Computed values

[GGA-PBEsol] Mn₃Co₃Ge₂As [P-62m, No. 189]: phonon-limited electrical resistivity at 300 K in the lowest-resistivity direction = 26.03 μΩ cm, average phonon-limited current spin polarization = 67 %, magnitude of the average transport spin polarization (electron–phonon scattering only) = 67 %, highest spin polarisation of the phonon-limited conductivity along any direction = 87 %
[GGA-PBEsol] MnCoRhSi [F-43m]: phonon-limited electrical resistivity at 300 K in the lowest-resistivity direction = 13.11 μΩ cm, average phonon-limited current spin polarization = 100 %, magnitude of the average transport spin polarization (electron–phonon scattering only) = 100 %, highest spin polarisation of the phonon-limited conductivity along any direction = 100 %
[GGA-PBEsol] Sc8N7 [Fm-3m]: phonon-limited electrical resistivity at 300 K in the lowest-resistivity direction = 19.66 μΩ cm, ρ_max/ρ_min over crystal directions = 1.00, phonon-limited electrical resistivity at 77 K from the Ziman formula = 0.54 μΩ cm, temperature coefficient of resistivity (TCR) due to electron-phonon scattering at 300 K = 0.525 % per K, τ_Drude(300 K) = 28.7 fs, Drude plasma frequency ω_p from PBEsol = 2.94 eV
[GGA-PBEsol] YMnCu₄ [F-43m, No. 216]: phonon-limited electrical resistivity at 300 K in the lowest-resistivity direction = 24.62 μΩ cm, average phonon-limited current spin polarization = 35 %, magnitude of the average transport spin polarization (electron–phonon scattering only) = 35 %, highest spin polarisation of the phonon-limited conductivity along any direction = 35 %